We ran DFT-r2SCAN on Na2MnPuSe4 in P2/m and found that its energy above hull is 18 meV/atom, its cohesive energy is 3.73 eV/atom, its states at Fermi level is 0.22 per eV per atom, its unenhanced Sommerfeld coefficient is 4.24 mJ/(mol K²), its density is 5.64 g/cm³ and its formation energy with spin-orbit coupling is -1.398 eV/atom.
We ran PBEsol+DMFT on the (101) surface of BaRuP in P4/nmm (7.4 Å film) and found that its electronic heat capacity coefficient γ is 3.006 mJ/(mol K²).
When RhAl4 intermetallic in C2/c is calculated with DFT-r2SCAN, the energy above hull is 68 meV/atom, the cohesive energy is 4.46 eV/atom, the states at Fermi level is 0.22 per eV per atom, the unenhanced Sommerfeld coefficient is 2.65 mJ/(mol K²) and the density is 4.39 g/cm³.
When RuRhCr2P4 (ruthenium rhodium chromium phosphide) in Pm is calculated with PBEsol+DMFT (remark: not the ground state), the electronic heat capacity coefficient γ is 29.392 mJ/(mol K²).
We ran DFT-PBEsol on A15 Nb3Ir and found that its mean linear thermal expansion coefficient at 300 K is 5.420 10⁻⁶/K, its mean Grüneisen parameter at 300 K is 1.633, its heat capacity at constant pressure at 300 K is 97.04 J/(mol K) and its entropy at 298.15 K is 132.80 J/(mol K).
When Sc3Ru2Fe intermetallic in P4/mmm is calculated with PBEsol+DMFT, the electronic heat capacity coefficient γ is 44.106 mJ/(mol K²).
We ran PBEsol+DMFT on Pd3In intermetallic in Fm-3m (in the Pd3Al lattice) and found that its electronic heat capacity coefficient γ is 3.068 mJ/(mol K²).
We ran DFT-r2SCAN on HoCo4B4 (holmium cobalt boride) in P42/nmc and found that its energy above hull is 8 meV/atom, its states at Fermi level is 0.35 per eV per atom, its unenhanced Sommerfeld coefficient is 7.47 mJ/(mol K²), its density is 8.60 g/cm³ and its net moment without 4f moments is 0.00 μB per formula unit.
We ran PBEsol+DMFT on Sc4TiCd5 in P4/mmm and found that its electronic heat capacity coefficient γ is 29.34 mJ/(mol K²).
When HfIr2Au intermetallic in P4/mmm is calculated with DFT-r2SCAN, the energy above hull is 93 meV/atom, the cohesive energy is 6.65 eV/atom, the states at Fermi level is 0.78 per eV per atom, the unenhanced Sommerfeld coefficient is 7.32 mJ/(mol K²), the density is 19.73 g/cm³ and the formation energy with spin-orbit coupling is -0.654 eV/atom.
We ran DFT-r2SCAN on Fe3SnGe (iron tin germanide) in R-3m and found that its vibrational entropy (50 K) is 12.5 J/(mol K), its vibrational entropy (100 K) is 48.5 J/(mol K), its vibrational entropy (200 K) is 114.0 J/(mol K), its vibrational entropy (298 K) is 159.0 J/(mol K), its vibrational entropy (600 K) is 243.0 J/(mol K) and its vibrational entropy (1000 K) is 306.0 J/(mol K).
We ran DFT-r2SCAN on half-Heusler ScAuSn in F-43m and found that its vibrational entropy (50 K) is 13.2 J/(mol K), its vibrational entropy (100 K) is 40.2 J/(mol K), its vibrational entropy (200 K) is 82.2 J/(mol K), its vibrational entropy (298 K) is 110.1 J/(mol K), its vibrational entropy (600 K) is 161.1 J/(mol K) and its vibrational entropy (1000 K) is 199.2 J/(mol K).